First-principles data

r2SCAN+rVV10 run on BaSrCuS3 (Cmcm) finished: bulk modulus = 36 GPa
r2SCAN meta-GGA run on CaCoZn (Cm) finished: mean Bader charge (Ca) = 1.28 e, mean Bader charge (Co) = -0.70 e, mean Bader charge (Zn) = -0.57 e
SCAN run on delafossite CoCuO2 (remark: doubtful: it includes the strain energy of another functional's geometry) finished: energy of formation = -1.26 eV per atom
r2SCAN+rVV10 shifted to the HSE06 gap run on C7H7Br2N (P21/c) finished: onset of direct absorption at 1 per μm = 4.45 eV, calculated onset above band gap = 0.05 eV, onset of direct absorption at 10 per μm = 4.58 eV, direct absorption at 589 nm = 0.00 per μm, efficiency of an ideal solar cell 0.5 μm thick by direct absorption = 0.0 %
r2SCAN meta-GGA run on O4SbSc (Pnc2) finished: lattice thermal conductivity in its best direction at 300 K by the Boltzmann equation in r2SCAN = 19.00 W/(m K), ratio of the lattice thermal conductivity to the linear expansion at 300 K in r2SCAN = 4.24 MW/m
r2SCAN+rVV10 shifted to the HSE06 gap run on C6H12N4O6 (P2_1/c) finished: refractive index at long wavelengths = 1.61, electronic permittivity = 2.59, refractive index at 589 nm = 1.64, birefringence at long wavelengths = 0.180, birefringence at 589 nm = 0.190, Abbe number = 30
r2SCAN meta-GGA run on V9Mn2 (C2/m) finished: field gradient Vzz (Mn) = -0.90 ×10²¹ V/m², field gradient's asymmetry (Mn) = 0.40, quadrupole coupling size (Mn) = 7.20 MHz, highest NQR line (Mn) = 2.10 MHz
r2SCAN+rVV10 with HSE06 band edges run on Pna21 BiInO3(010) on Fm-3m HfO2(110) finished: valence offset (film less substrate) = 0.36 eV
r2SCAN meta-GGA run on AuPd12Pt3 (P4/mmm) finished: electrons per atom (filled shells, Pd 4d) = 9.3, band centre from the Fermi level (filled shells, Pd 4d) = -2.59 eV, electrons per atom (filled shells, Pt 5d) = 8.9, band centre from the Fermi level (filled shells, Pt 5d) = -2.98 eV, electrons per atom (filled shells, Au 5d) = 9.7, band centre from the Fermi level (filled shells, Au 5d) = -4.07 eV
r2SCAN meta-GGA run on Ba8Ge2P (C2/m) finished: states at the Fermi level = 0.34 per eV per atom
r2SCAN+U run on (210) CrO6WY surface (Pna2_1), O (out of 7 O) termination above 3 O, O, YW, Cr, CrW, 6 O (out of 7 O) and O finished: filled surface states above valence top = 0.45 eV, empty surface states below conduction bottom = 0.22 eV, tensile surface stress averaged over directions = 1.1 N/m
r2SCAN meta-GGA run on MoTe2O7 (P21/c), (11-1) surface finished: surface energy = 0.42 J/m²
GGA-PBEsol run on Au2MgSiTe4 (I-42m) finished: lowest optical phonon at the zone centre (negative if imaginary) = 11.47 cm⁻¹
r2SCAN+rVV10 run on BiInS2 (R-3m) finished: calculated band gap with spin-orbit coupling = 0.00 eV
r2SCAN meta-GGA run on HfO4Zr (P2_1/c) finished: energy of formation = -3.76 eV per atom
r2SCAN meta-GGA run on CrFSb2 (I4/mmm) finished: states at the Fermi level = 0.22 per eV per atom
r2SCAN meta-GGA run on Al3PtSc6 (P2_1/m) finished: states at the Fermi level per eV per atom of its element (Sc 3d) = 0.94, states at the Fermi level per eV per atom of its element (Pt 5d) = 0.40, states at the Fermi level per eV per atom of its element (Al 3p) = 0.28
r2SCAN meta-GGA run on (010) Cr2Ga6Zr3 surface (Pmmn), ZrGa4 termination above Ga finished: work function = 4.34 eV
r2SCAN meta-GGA run on Ba2CaCu3F14 (C2/c) (remark: without LO-TO splitting) finished: top optical phonon = 549 cm⁻¹
r2SCAN+rVV10 run on Cl6CuKSn (P-31c) finished: field gradient Vzz (K) = -0.92 ×10²¹ V/m², field gradient's asymmetry (K) = 0.00, quadrupole coupling size (K) = 1.35 MHz, highest NQR line (K) = 0.673 MHz, field gradient Vzz (Cu) = 0.97 ×10²¹ V/m², field gradient's asymmetry (Cu) = 0.00
r2SCAN meta-GGA run on MnRhTe (F-43m) finished: shear modulus = 29.9 GPa, Young's modulus = 82.6 GPa, Poisson ratio = 0.38, density = 8.20 g/cm³, hydrostatic bulk modulus = 115 GPa, universal anisotropy index = 0.16
r2SCAN+rVV10 run on La6SbSe5 (C2/m) finished: bulk modulus = 72 GPa
r2SCAN with HSE06 band edges run on As8HfO18 (C2/c), missing oxygen atom, 8f site at (0.05, 0.46, 0.15) (remark: further charges may be stable; From another starting structure this defect rearranged the whole cell, so a lower form exists, its energies are upper limits, and its levels may be wrong) finished: zero phonon line (electron capture at charge +2) = 3.75 eV, relaxation energy (electron capture at charge +2) = 2.19 eV, emission peak if radiative (electron capture at charge +2) = 1.56 eV, emission width at 300 K (electron capture at charge +2) = 0.88 eV
r2SCAN meta-GGA run on Np2O5S2Ti2 (I4/mmm) finished: energy above hull = 0.0 meV/atom, cohesive energy = 6.54 eV/atom, density = 6.93 g/cm³, formation energy with spin-orbit coupling = -3.039 eV/atom